DFT results

* La4MgZn2 (space group R-3m): r2SCAN mean Bader basin volume V_Bader of La 30.5 Å^3, mean Bader basin volume V_Bader of Mg 19.1 Å^3, mean Bader basin volume V_Bader of Zn 33.1 Å^3
* Tl2OsCl2F4 (space group C2/m): r2SCAN separation of the two highest valence bands in the VBM spin channel 0.09 eV
* Ta2NbN3 (space group Amm2): r2SCAN N(E) within ~0.4 eV of EF 0.062 states/eV per atom
* Co7Ga3 (space group C2/m): MACE-MPA-0 (machine-learned potential) lowest q = 0 optical phonon frequency ν_opt (minus sign if imaginary) 85.11 cm^-1
* GaAs/Al0.0625Ga0.9375As0.875Sb0.125 heterojunction (substrate: GaAs(110)): HSE06 + spin-orbit coupling ΔEc (Al0.0625Ga0.9375As0.875Sb0.125 relative to GaAs) 0.0551 eV, ΔEv (GaAs relative to Al0.0625Ga0.9375As0.875Sb0.125) -0.192 eV, theoretical energy gap of GaAs 1.30 eV, theoretical energy gap of Al0.0625Ga0.9375As0.875Sb0.125 1.17 eV
* GaAs, C migration by the interstitial mechanism, zinc-blende, charge 0, unpaired electrons: 2: HSE06 (remark: The search reached its limit of time before it had tried every likely hop, so a lower path is likelier than usual; If the spin changes on the way, to 0 unpaired electrons, the barrier in r2SCAN could be as low as 0.86 eV; If the spin changes on the way, to 0 unpaired electrons, the barrier in HSE06 could be as low as 0.87 eV) 3D migration barrier 1.12 eV
* HfTi2Pd4Sb4 (space group I-42m), electron carriers: r²SCAN + spin-orbit coupling (remark: The undoped crystal's own electrons and holes change the coefficient by 10 μV/K or more up to 10¹⁸ per cm³ at 600 K and up to 10¹⁹ at 900 K, and the second set's often at heavier doping and lower temperature too. Those values, of which some even have their sign reversed, hang on the gap, and on giving electrons and holes the same relaxation time) maximum S²σ/τ at 300 K 16 ×10¹⁰ W/(m K² s), maximum S²σ/τ at 600 K 40 ×10¹⁰ W/(m K² s), maximum S²σ/τ at 900 K 52 ×10¹⁰ W/(m K² s)
* dolomite CaMg(CO3)2 (space group R-3), holes: HSE06 + spin-orbit coupling (remark: The holes are so heavy that they may hop rather than move in bands, which the calculation assumes) Seebeck coefficient S at T = 900 K and doping concentration 1e+18 cm⁻³ 899 μV/K, Seebeck coefficient S at T = 900 K and doping concentration 1e+19 cm⁻³ 701 μV/K, Seebeck coefficient S at T = 900 K and doping concentration 1e+20 cm⁻³ 502 μV/K, Seebeck coefficient S at T = 900 K and doping concentration 1e+21 cm⁻³ 303 μV/K
* Ca2Pt4SnGe3 (space group P-4m2), 119Sn Mössbauer spectrum: r2SCAN chemical isomer shift of tin relative to SnO2 or CaSnO3 1.64 mm/s, Mössbauer quadrupole splitting of tin 1.10 mm/s, Sn-site Vzz -13.2 ×10²¹ V/m², EFG asymmetry parameter η at the Sn site 0.00
* V2Au3P3 (space group Pmmn): r²SCAN+rVV10 (remark: the magnetic order is undecided) max. atomic moment 0.56 μB, magnetization 0.03 T, spin polarization ratio at the Fermi energy (absolute value) 6 %, min(E_non-FM) − EFM 0.0 meV per magnetic atom
* Au4Al2Sn3BiSb2 (space group I-42m): r2SCAN lowest q = 0 optical phonon frequency ν_opt (minus sign if imaginary) 33.31 cm^-1
* In2Al (space group I4/mcm): r2SCAN (remark: without LO-TO splitting) highest Γ-point phonon frequency 349 cm^-1
* PdInSn (space group P42/mmc): PET-MAD-S 1.6 (machine-learned potential) lowest q = 0 optical phonon frequency ν_opt (minus sign if imaginary) 76.19 cm^-1
* Y2PtSi3 (space group P6/mmm), Si-site Ge (Ge(Si)), 1 in 12: r²SCAN+SOC N(E) within ~0.4 eV of EF 0.310 states/eV per atom
* AgMnP2O7 (space group P21/c): r²SCAN+U shear modulus of elasticity 34.6 GPa, Young's modulus E 90.4 GPa, Poisson's ratio 0.31, theoretical density 4.26 g/cm^3, bulk modulus 75.9 GPa, universal elastic anisotropy index 1.1
* AgAu3Zn6 (space group P21/m): r2SCAN Ag 4d PDOS at EF (states/eV/Ag atom) 0.040, Au 5d PDOS at EF (states/eV/Au atom) 0.061, Zn 3d PDOS at EF (states/eV/Zn atom) 0.005
* BaSr2CaTe4 (space group P2/m): PBEsol volume per atom 36.4 A^3/atom
* C10H4I2O3 (space group P-1): r2SCAN r2SCAN band gap before spin-orbit correction 2.28 eV
* (11-1) V5S8 surface (space group C2/m), top layer S, then S and V: r2SCAN magnetization integrated within the sphere around each topmost V atom 1.19 μB
* KBaInBr6 (space group P-31c): r²SCAN+rVV10 Br-site Vzz 24.0 ×10²¹ V/m², EFG asymmetry parameter η at the Br site 0.36, abs(CQ) for Br 179 MHz, highest Br NQR frequency 91.5 MHz
* BaPd3Ge (space group Imma): r2SCAN Ba-site Vzz 4.01 ×10²¹ V/m², EFG asymmetry parameter η at the Ba site 0.97, abs(CQ) for Ba 22.9 MHz, highest Ba NQR frequency 13.1 MHz, Ge-site Vzz -10.9 ×10²¹ V/m², EFG asymmetry parameter η at the Ge site 0.07
* trigonal MgCl2(0001) on chalcopyrite CuAlTe2(103): r²SCAN+rVV10 ideal work of separation 0.115 J/m², shortest nearest-neighbor distance across the interface 3.57 Å, dipole-induced potential shift at the interface -0.0591 eV
* Sr2Ag2US6 (space group C2/m): r²SCAN+rVV10 energy separation between the two highest valence bands 0.73 eV
* Y3S4 (space group Cmmm): r2SCAN ρλ along the worst axis 33.6 ×10⁻¹⁶ Ω m²
* Rb2CaCl4 (space group I4/mmm): v2-sregTM theoretical minimum direct band gap 5.088 eV
* KIr(HF2)F4 (space group P1): r²SCAN shifted to the HSE06 gap theoretical onset energy in excess of the band gap Eg 0.02 eV, energy at which direct absorption first reaches 10 per micrometre 5.60 eV, α_dir(589 nm) 0.00 per μm, theoretical maximum power conversion efficiency of a 0.5 μm thick solar cell from direct absorption 5.1 %
* C6H2CaO4S (space group Pbcm): r²SCAN+rVV10 shifted to the HSE06 gap refractive index along the a axis at 589 nm 2.03, refractive index nb at 589 nm 1.68, refractive index nc at 589 nm 2.15
* Cs2BaPu2O7 (space group I4/mmm): r2SCAN total magnetic moment per atom 0.00 μB per atom
* Ca3In (space group P63/mmc): r2SCAN Bader partial charge averaged over In sites -2.88 e
* Y4Pt5Cu (space group C2/m): r2SCAN wavelength of the dip in reflectivity 560 nm, dip reflectance 46 %
* (110) ZrRh5Al4 surface (space group P4/mmm), 8.4 Å film: HSE06 vacuum work function 4.44 eV
* tetragonal Nb3B2(110) on P-AuBr(001): r²SCAN+rVV10 shortest nearest-neighbor distance across the interface 2.59 Å, dipole-induced potential shift at the interface -1.64 eV